DFT results

| formula | symmetry | case | functional | remark | result |
|---|---|---|---|---|---|
| delafossite silver aluminate | R3̄m, #166 | (101̄0)-oriented surface, 6.7 Å thick film | AM05 | doubtful: it includes the strain energy of another functional's geometry | E_surf 2.56 J/m² |
| C₉H₁₉O₅P | P1̄, #2 | - | HSE06 | - | computed band gap 6.50 eV |
| Ir2 Te6 V1 | C2/m, #12 | - | r2SCAN | - | d ln μ/d ln V of the magnetic moment μ 1.02; K 69.6 GPa |
| ZnSe (001)–VB₂ interface | - | - | r2SCAN | - | γ_int 1.80 J/m² |
| Li2MgPd2ZnGa2 | P-4m2 | - | r2SCAN | - | n(Pd 4d) per atom summed over filled states 9.4; E_F-referenced center of mass of the occupied Pd 4d partial DOS -3.57 eV; n(Zn 3d) per atom summed over filled states 10; E_F-referenced center of mass of the occupied Zn 3d partial DOS -7.48 eV; n(Ga 4s) per atom summed over filled states 1.4; E_F-referenced center of mass of the occupied Ga 4s partial DOS -6.71 eV |
| Bi1 O6 Sb1 W1 | C2, #5 | - | r2SCAN | - | energy separation between the two highest valence bands 0.08 eV |
| Ti5Sn2 | C2/m | - | PBEsol | - | shear modulus G 61 GPa; Young's modulus 158 GPa |
| Ba1 F5 Ni1 | P2₁2₁2₁, #19 | - | r²SCAN+U | - | first-order pressure coefficient of the electronic gap -7.2 meV/GPa; computed band gap volume deformation potential 0.38 eV; computed direct band gap deformation potential ∂E_g,dir/∂ln V 0.21 eV; d ln μ/d ln V of the magnetic moment μ 0.17; K 53.2 GPa |
| KMgTiBr6 | Cc | - | r²SCAN+U+rVV10 | - | site-averaged Ti spin moment (incl. induced contributions) 1 μ_B |
| Ba4 Br1 I2 Ir1 | P2/m, #10 | - | r²SCAN+rVV10 | - | R(450 nm) 28 %; R(550 nm) 23 %; R(633 nm) 19 %; R(650 nm) 18 % |
| Ca6 S5 Se1 | C2/m, #12 | - | r2SCAN | - | ion-clamped dielectric constant 4.68; ionic dielectric constant 6.28; RI 2.16; birefringence 0.001; sub-bandgap reflectance 0.135; high-frequency polarizability α_∞ 37.2 Å³ per formula unit |
| Al1 Ni1 Te1 | R3m, #160 | - | HSE06 | - | computed band-gap energy (incl. SOC) 0.00 eV |
| Cd1 Cl5 Mn1 Tl1 | C2/c, #15 | - | r²SCAN+U+rVV10 | - | energy above the convex hull 61 meV/atom; calculated density 4.13 g cm⁻³; E_form (SOC) -1.348 eV per atom |
| Ag1 Ga1 S4 Si1 | I4̄, #82 | - | r2SCAN | - | bulk elastic modulus 44 GPa |
| Cd1 Fr2 H4 | I4/mmm, #139 | - | PBEsol | doubtful: two programs disagree under PBEsol | lowest Γ-point phonon frequency excluding acoustic modes (imaginary reported as negative) -58.87 cm^-1 |
| Ge1 Nb1 Ti2 | P4/mmm, #123 | - | r2SCAN | - | electronic DOS at the Fermi energy 0.62 per eV per atom |